Simulation summary

Compound; Space group; Theory; Remark; Result
sodium zinc oxide (Na2ZnO2); Ibam, no. 72; SevenNet-0 (machine-learned potential); without LO-TO splitting; top zone-centre optical mode 480 1/cm
cobalt nickel tin germanide (Co2Ni2SnGe); Pmc21, no. 26; PBEsol+DMFT; -; "largest screened d-shell local moment in the paramagnetic phase 0.394 μB; max. instantaneous d moment 1.444 μB; quasiparticle mass renormalization 1.633"
cubanite (CuFe2S3); Pnma; r2SCAN; -; "Néel temperature 1040 K; mean-field ordering temperature 1440 K; Curie–Weiss temperature -766 K; total magnon bandwidth W_mag 234 meV; maximum magnon propagation speed 60 km s⁻¹"
Fe-Sn compound Fe5Sn; Cmmm, no. 65; r2SCAN+rVV10; -; average volume per atom 13.1 Å³ per atom